First-principles data

## La2Ga7Al (space group P-4m2)
DFT-r2SCAN results
plasma frequency: 4.58 eV
rms Fermi velocity: 6.79 ×10⁵ m/s
resistivity times mean free path: 17.9 ×10⁻¹⁶ Ω m²
lowest plasma frequency: 3.42 eV
highest plasma frequency: 5.06 eV
resistivity times mean free path along best axis: 15.6 ×10⁻¹⁶ Ω m²